Task: estimate the r²SCAN+U result for Ca₂ZnFeSi₄O₁₂ (C2, monoclinic).
Answer: K/μ 2.42, speed of sound (longitudinal) 6.97 km/s, vt 3.60 km/s, vm 4.03 km/s, Debye temperature 536 K and minimum phonon thermal conductivity 1.6 W m-1 K-1

Q: What does r2SCAN give for the (120) face of wurtz-stannite Cu₂ZnSiS₄ (remark: on (120), next to S and Zn)?
A: The dissociative adsorption barrier of gas-phase H₂ (r2SCAN) is 1.332 eV, the r²SCAN barrier height ΔE‡ for dissociating adsorbed H₂ is 1.39 eV, the DFT-r2SCAN transition-state energy for bond cleavage in H₂ is 1.33 eV and the r2SCAN dissociative adsorption energy of H₂ (adjacent fragments) is 1.33 eV.

Q: What does PET-OMat-S (machine-learned potential) give for HfZrTi4Mo2C6 (Pm)?
A: The bulk modulus is 194 GPa.

Q: What does r2SCAN give for NbV₃W₄ (P4/mmm, tetragonal)?
A: The ρλ along the worst axis is 6.61 ×10⁻¹⁶ Ω m².